First-principles data

Formula; Space group; Method; Remark; Result
Ga2Sr3P4; Pnnm; HSE06 with spin–orbit coupling; -; "undoped conductivity over relaxation time (600 K) 6.9e-05 ×10¹⁸ per Ω m s; undoped conductivity over relaxation time (900 K) 0.0059 ×10¹⁸ per Ω m s"
Sc3BiS6; P21/m; HSE06 with spin–orbit coupling; -; undoped conductivity over relaxation time (900 K) 2.6e-05 ×10¹⁸ per Ω m s
Bi3SbTe6; R-3m; HSE06 with spin–orbit coupling; -; "undoped conductivity over relaxation time (a, 300 K) 0.40 ×10¹⁸ per Ω m s; undoped conductivity over relaxation time (a, 600 K) 3.4 ×10¹⁸ per Ω m s; undoped conductivity over relaxation time (a, 900 K) 8.1 ×10¹⁸ per Ω m s; undoped conductivity over relaxation time (c, 300 K) 0.10 ×10¹⁸ per Ω m s; undoped conductivity over relaxation time (c, 600 K) 0.80 ×10¹⁸ per Ω m s; undoped conductivity over relaxation time (c, 900 K) 2.0 ×10¹⁸ per Ω m s"
BiMgBa2Sb; Cmc21; HSE06 with spin–orbit coupling; -; "undoped conductivity over relaxation time (600 K) 0.0012 ×10¹⁸ per Ω m s; undoped conductivity over relaxation time (900 K) 0.031 ×10¹⁸ per Ω m s"
CaSr2P4; Fdd2; HSE06 with spin–orbit coupling; -; undoped conductivity over relaxation time (900 K) 0.0013 ×10¹⁸ per Ω m s
Cd2Ba3Sb4; C2/m; r2SCAN with spin–orbit coupling; The undoped crystal's own electrons and holes change the coefficient by 10 μV/K or more up to 10²⁰ per cm³ at 300 K, up to 10²⁰ at 600 K and up to 10²¹ at 900 K, and the second set's often at heavier doping and lower temperature too. Those values, of which some even have their sign reversed, hang on the overlap, and on giving electrons and holes the same relaxation time. r2SCAN can close a real gap. HSE06 gives these bands no gap; "undoped conductivity over relaxation time (best conducting, 300 K) 25 ×10¹⁸ per Ω m s; undoped conductivity over relaxation time (best conducting, 600 K) 33 ×10¹⁸ per Ω m s; undoped conductivity over relaxation time (best conducting, 900 K) 40 ×10¹⁸ per Ω m s; undoped conductivity over relaxation time (second, 300 K) 24 ×10¹⁸ per Ω m s; undoped conductivity over relaxation time (second, 600 K) 28 ×10¹⁸ per Ω m s; undoped conductivity over relaxation time (second, 900 K) 31 ×10¹⁸ per Ω m s"
AlCuTeSe; I212121; r2SCAN with spin–orbit coupling; The undoped crystal's own electrons and holes change the coefficient by 10 μV/K or more up to 10¹⁸ per cm³ at 900 K, and the second set's often at heavier doping and lower temperature too. Those values hang on the gap, and on giving electrons and holes the same relaxation time. r2SCAN usually makes a gap too narrow. HSE06 gives these bands a gap of 1.70 eV; "undoped conductivity over relaxation time (600 K) 7.8e-05 ×10¹⁸ per Ω m s; undoped conductivity over relaxation time (900 K) 0.0059 ×10¹⁸ per Ω m s"
Sn2Cd2SbP3; C2; r2SCAN with spin–orbit coupling; The undoped crystal's own electrons and holes change the coefficient by 10 μV/K or more up to 10¹⁸ per cm³ at 600 K and up to 10¹⁹ at 900 K, and the second set's often at heavier doping and lower temperature too. Those values, of which some even have their sign reversed, hang on the gap, and on giving electrons and holes the same relaxation time. r2SCAN usually makes a gap too narrow. HSE06 gives these bands a gap of 0.79 eV; "undoped conductivity over relaxation time (300 K) 0.00017 ×10¹⁸ per Ω m s; undoped conductivity over relaxation time (600 K) 0.038 ×10¹⁸ per Ω m s; undoped conductivity over relaxation time (900 K) 0.29 ×10¹⁸ per Ω m s"
PrLi3Sb2; P-3m1; r2SCAN with spin–orbit coupling; The undoped crystal's own electrons and holes change the coefficient by 10 μV/K or more up to 10¹⁹ per cm³ at 300 K, up to 10²⁰ at 600 K and up to 10²⁰ at 900 K, and the second set's often at heavier doping and lower temperature too. Those values, of which some even have their sign reversed, hang on the overlap, and on giving electrons and holes the same relaxation time. r2SCAN can close a real gap. In the DFT code and without spin-orbit coupling, HSE06 gives these bands a gap of 0.07 eV; "undoped conductivity over relaxation time (300 K) 6.7 ×10¹⁸ per Ω m s; undoped conductivity over relaxation time (600 K) 9.6 ×10¹⁸ per Ω m s; undoped conductivity over relaxation time (900 K) 14 ×10¹⁸ per Ω m s"
ZrCu2Te2Se; C2/m; r2SCAN with spin–orbit coupling; The undoped crystal's own electrons and holes change the coefficient by 10 μV/K or more up to 10¹⁸ per cm³ at 300 K, up to 10¹⁹ at 600 K and up to 10²⁰ at 900 K, and the second set's often at heavier doping and lower temperature too. Those values hang on the gap, and on giving electrons and holes the same relaxation time. r2SCAN usually makes a gap too narrow. HSE06 gives these bands a gap of 0.60 eV; "undoped conductivity over relaxation time (300 K) 0.019 ×10¹⁸ per Ω m s; undoped conductivity over relaxation time (600 K) 0.51 ×10¹⁸ per Ω m s; undoped conductivity over relaxation time (900 K) 1.8 ×10¹⁸ per Ω m s"
InP3; R-3m; r2SCAN with spin–orbit coupling; The undoped crystal's own electrons and holes change the coefficient by 10 μV/K or more up to 10²¹ per cm³ at 300 K, up to 10²¹ at 600 K and up to 10²¹ at 900 K, and the second set's often at heavier doping and lower temperature too. Those values hang on the overlap, and on giving electrons and holes the same relaxation time. r2SCAN can close a real gap. HSE06 gives these bands no gap; "undoped conductivity over relaxation time (a, 300 K) 60 ×10¹⁸ per Ω m s; undoped conductivity over relaxation time (a, 600 K) 64 ×10¹⁸ per Ω m s; undoped conductivity over relaxation time (a, 900 K) 68 ×10¹⁸ per Ω m s; undoped conductivity over relaxation time (c, 300 K) 63 ×10¹⁸ per Ω m s; undoped conductivity over relaxation time (c, 600 K) 64 ×10¹⁸ per Ω m s; undoped conductivity over relaxation time (c, 900 K) 66 ×10¹⁸ per Ω m s"
alpha-GaGeTe; -; r2SCAN with spin–orbit coupling; The undoped crystal's own electrons and holes change the coefficient by 10 μV/K or more up to 10¹⁸ per cm³ at 600 K and up to 10¹⁹ at 900 K, and the second set's often at heavier doping and lower temperature too. Those values, of which some even have their sign reversed, hang on the gap, and on giving electrons and holes the same relaxation time. r2SCAN usually makes a gap too narrow. HSE06 gives these bands a gap of 0.80 eV; "undoped conductivity over relaxation time (300 K) 0.00017 ×10¹⁸ per Ω m s; undoped conductivity over relaxation time (600 K) 0.055 ×10¹⁸ per Ω m s; undoped conductivity over relaxation time (900 K) 0.48 ×10¹⁸ per Ω m s"
ScAs3S6; P21/m; r2SCAN with spin–orbit coupling; The undoped crystal's own electrons and holes change the coefficient by 10 μV/K or more up to 10¹⁸ per cm³ at 600 K and up to 10¹⁹ at 900 K, and the second set's often at heavier doping and lower temperature too. Those values, of which some even have their sign reversed, hang on the gap, and on giving electrons and holes the same relaxation time. r2SCAN usually makes a gap too narrow. HSE06 gives these bands a gap of 1.25 eV; "undoped conductivity over relaxation time (600 K) 0.0047 ×10¹⁸ per Ω m s; undoped conductivity over relaxation time (900 K) 0.090 ×10¹⁸ per Ω m s"
TiSc2Ag2S6; P-31m; HSE06 with spin–orbit coupling; -; "undoped conductivity over relaxation time (600 K) 5.4e-05 ×10¹⁸ per Ω m s; undoped conductivity over relaxation time (900 K) 0.0064 ×10¹⁸ per Ω m s"
AlGa2AsTe3; Cm; HSE06 with spin–orbit coupling; -; "undoped conductivity over relaxation time (best conducting, 600 K) 0.0058 ×10¹⁸ per Ω m s; undoped conductivity over relaxation time (best conducting, 900 K) 0.14 ×10¹⁸ per Ω m s; undoped conductivity over relaxation time (second, 600 K) 0.0045 ×10¹⁸ per Ω m s; undoped conductivity over relaxation time (second, 900 K) 0.10 ×10¹⁸ per Ω m s; undoped conductivity over relaxation time (third, 600 K) 0.0018 ×10¹⁸ per Ω m s; undoped conductivity over relaxation time (third, 900 K) 0.036 ×10¹⁸ per Ω m s"
Ir2Ca2Si; C2/c; r2SCAN with spin–orbit coupling; The undoped crystal's own electrons and holes change the coefficient by 10 μV/K or more up to 10²¹ per cm³ at 300 K, up to 10²¹ at 600 K and up to 10²¹ at 900 K, and the second set's often at heavier doping and lower temperature too. Those values, of which some even have their sign reversed, hang on the overlap, and on giving electrons and holes the same relaxation time. HSE06 gives these bands no gap; "undoped conductivity over relaxation time (best conducting, 300 K) 210 ×10¹⁸ per Ω m s; undoped conductivity over relaxation time (best conducting, 600 K) 210 ×10¹⁸ per Ω m s; undoped conductivity over relaxation time (best conducting, 900 K) 200 ×10¹⁸ per Ω m s; undoped conductivity over relaxation time (second, 300 K) 55 ×10¹⁸ per Ω m s; undoped conductivity over relaxation time (second, 600 K) 57 ×10¹⁸ per Ω m s; undoped conductivity over relaxation time (second, 900 K) 60 ×10¹⁸ per Ω m s"
Ag2CaSiTe4; I-42m; HSE06 with spin–orbit coupling; -; "undoped conductivity over relaxation time (a, 900 K) 4.8e-05 ×10¹⁸ per Ω m s; undoped conductivity over relaxation time (c, 900 K) 4.9e-05 ×10¹⁸ per Ω m s"
GeSi3; P-4m2; r2SCAN with spin–orbit coupling; The undoped crystal's own electrons and holes change the coefficient by 10 μV/K or more up to 10¹⁸ per cm³ at 600 K and up to 10¹⁹ at 900 K, and the second set's often at heavier doping and lower temperature too. Those values hang on the gap, and on giving electrons and holes the same relaxation time. r2SCAN usually makes a gap too narrow. HSE06 gives these bands a gap of 0.89 eV; "undoped conductivity over relaxation time (300 K) 4.8e-05 ×10¹⁸ per Ω m s; undoped conductivity over relaxation time (600 K) 0.027 ×10¹⁸ per Ω m s; undoped conductivity over relaxation time (900 K) 0.33 ×10¹⁸ per Ω m s"
RhSnS; P21/c; r2SCAN with spin–orbit coupling; The undoped crystal's own electrons and holes change the coefficient by 10 μV/K or more up to 10¹⁸ per cm³ at 300 K, up to 10¹⁹ at 600 K and up to 10²⁰ at 900 K, and the second set's often at heavier doping and lower temperature too. Those values hang on the gap, and on giving electrons and holes the same relaxation time. r2SCAN usually makes a gap too narrow. HSE06 gives these bands a gap of 0.53 eV; "undoped conductivity over relaxation time (300 K) 0.032 ×10¹⁸ per Ω m s; undoped conductivity over relaxation time (600 K) 1.1 ×10¹⁸ per Ω m s; undoped conductivity over relaxation time (900 K) 4.2 ×10¹⁸ per Ω m s"
Ba3Si2P4; C2/c; r2SCAN with spin–orbit coupling; The undoped crystal's own electrons and holes change the coefficient by 10 μV/K or more up to 10¹⁹ per cm³ at 900 K, and the second set's often at heavier doping and lower temperature too. Those values, of which some even have their sign reversed, hang on the gap, and on giving electrons and holes the same relaxation time. r2SCAN usually makes a gap too narrow. HSE06 gives these bands a gap of 1.24 eV; "undoped conductivity over relaxation time (600 K) 0.0015 ×10¹⁸ per Ω m s; undoped conductivity over relaxation time (900 K) 0.047 ×10¹⁸ per Ω m s"
NiNb2Se2S4; C2/m; HSE06 with spin–orbit coupling; -; "undoped conductivity over relaxation time (best conducting, 300 K) 220 ×10¹⁸ per Ω m s; undoped conductivity over relaxation time (best conducting, 600 K) 220 ×10¹⁸ per Ω m s; undoped conductivity over relaxation time (best conducting, 900 K) 220 ×10¹⁸ per Ω m s; undoped conductivity over relaxation time (second, 300 K) 30 ×10¹⁸ per Ω m s; undoped conductivity over relaxation time (second, 600 K) 29 ×10¹⁸ per Ω m s; undoped conductivity over relaxation time (second, 900 K) 28 ×10¹⁸ per Ω m s"
OsSbTe; P21/c; r2SCAN with spin–orbit coupling; The undoped crystal's own electrons and holes change the coefficient by 10 μV/K or more up to 10¹⁹ per cm³ at 900 K, and the second set's often at heavier doping and lower temperature too. Those values hang on the gap, and on giving electrons and holes the same relaxation time. r2SCAN usually makes a gap too narrow. HSE06 gives these bands a gap of 1.34 eV; "undoped conductivity over relaxation time (best conducting, 600 K) 0.0014 ×10¹⁸ per Ω m s; undoped conductivity over relaxation time (best conducting, 900 K) 0.047 ×10¹⁸ per Ω m s; undoped conductivity over relaxation time (second, 600 K) 0.00096 ×10¹⁸ per Ω m s; undoped conductivity over relaxation time (second, 900 K) 0.037 ×10¹⁸ per Ω m s; undoped conductivity over relaxation time (third, 600 K) 0.00083 ×10¹⁸ per Ω m s; undoped conductivity over relaxation time (third, 900 K) 0.029 ×10¹⁸ per Ω m s"
Ca3Al2Si2; Immm; HSE06 with spin–orbit coupling; -; "undoped conductivity over relaxation time (300 K) 160 ×10¹⁸ per Ω m s; undoped conductivity over relaxation time (600 K) 160 ×10¹⁸ per Ω m s; undoped conductivity over relaxation time (900 K) 160 ×10¹⁸ per Ω m s"
SnCdTl2Te4; I-42m; HSE06 with spin–orbit coupling; -; "undoped conductivity over relaxation time (600 K) 0.0079 ×10¹⁸ per Ω m s; undoped conductivity over relaxation time (900 K) 0.13 ×10¹⁸ per Ω m s"
AlCuTeS; I212121; r2SCAN with spin–orbit coupling; The undoped crystal's own electrons and holes change the coefficient by 10 μV/K or more up to 10¹⁸ per cm³ at 900 K, and the second set's often at heavier doping and lower temperature too. Those values hang on the gap, and on giving electrons and holes the same relaxation time. r2SCAN usually makes a gap too narrow. HSE06 gives these bands a gap of 1.65 eV; "undoped conductivity over relaxation time (600 K) 8.9e-05 ×10¹⁸ per Ω m s; undoped conductivity over relaxation time (900 K) 0.0073 ×10¹⁸ per Ω m s"
K2SiP2; Ibam; r2SCAN with spin–orbit coupling; -; "undoped conductivity over relaxation time (a, 900 K) 0.00044 ×10¹⁸ per Ω m s; undoped conductivity over relaxation time (b, 900 K) 0.00027 ×10¹⁸ per Ω m s; undoped conductivity over relaxation time (c, 900 K) 0.0017 ×10¹⁸ per Ω m s"
InZn2AgS4; I-42m; r2SCAN with spin–orbit coupling; -; undoped conductivity over relaxation time (900 K) 0.00069 ×10¹⁸ per Ω m s
Pt2CuS4; P2/m; r2SCAN with spin–orbit coupling; The undoped crystal's own electrons and holes change the coefficient by 10 μV/K or more up to 10¹⁹ per cm³ at 600 K and up to 10²⁰ at 900 K, and the second set's often at heavier doping and lower temperature too. Those values, of which some even have their sign reversed, hang on the gap, and on giving electrons and holes the same relaxation time. r2SCAN usually makes a gap too narrow. HSE06 gives these bands a gap of 0.98 eV; "undoped conductivity over relaxation time (300 K) 0.0024 ×10¹⁸ per Ω m s; undoped conductivity over relaxation time (600 K) 0.22 ×10¹⁸ per Ω m s; undoped conductivity over relaxation time (900 K) 1.4 ×10¹⁸ per Ω m s"
PdSnS; Pca21; HSE06 with spin–orbit coupling; -; "undoped conductivity over relaxation time (c, 300 K) 0.0048 ×10¹⁸ per Ω m s; undoped conductivity over relaxation time (c, 600 K) 0.40 ×10¹⁸ per Ω m s; undoped conductivity over relaxation time (c, 900 K) 2.3 ×10¹⁸ per Ω m s"
NiP2Se6; C2; HSE06 with spin–orbit coupling; -; "undoped conductivity over relaxation time (best conducting, 300 K) 7.6e-05 ×10¹⁸ per Ω m s; undoped conductivity over relaxation time (best conducting, 600 K) 0.048 ×10¹⁸ per Ω m s; undoped conductivity over relaxation time (best conducting, 900 K) 0.48 ×10¹⁸ per Ω m s; undoped conductivity over relaxation time (second, 300 K) 5.2e-05 ×10¹⁸ per Ω m s; undoped conductivity over relaxation time (second, 600 K) 0.034 ×10¹⁸ per Ω m s; undoped conductivity over relaxation time (second, 900 K) 0.38 ×10¹⁸ per Ω m s"
SnHgAg2Te3S; Cm; r2SCAN with spin–orbit coupling; The undoped crystal's own electrons and holes change the coefficient by 10 μV/K or more up to 10¹⁸ per cm³ at 300 K, up to 10¹⁹ at 600 K and up to 10²⁰ at 900 K, and the second set's often at heavier doping and lower temperature too. Those values, of which some even have their sign reversed, hang on the gap, and on giving electrons and holes the same relaxation time. r2SCAN usually makes a gap too narrow. HSE06 gives these bands a gap of 0.43 eV; "undoped conductivity over relaxation time (third, 300 K) 0.043 ×10¹⁸ per Ω m s; undoped conductivity over relaxation time (third, 600 K) 0.58 ×10¹⁸ per Ω m s; undoped conductivity over relaxation time (third, 900 K) 2.0 ×10¹⁸ per Ω m s"
AuYSrTe3; P21/m; r2SCAN with spin–orbit coupling; The undoped crystal's own electrons and holes change the coefficient by 10 μV/K or more up to 10¹⁸ per cm³ at 600 K and up to 10¹⁹ at 900 K, and the second set's often at heavier doping and lower temperature too. Those values hang on the gap, and on giving electrons and holes the same relaxation time. r2SCAN usually makes a gap too narrow. HSE06 gives these bands a gap of 0.79 eV; "undoped conductivity over relaxation time (300 K) 9.5e-05 ×10¹⁸ per Ω m s; undoped conductivity over relaxation time (600 K) 0.030 ×10¹⁸ per Ω m s; undoped conductivity over relaxation time (900 K) 0.27 ×10¹⁸ per Ω m s"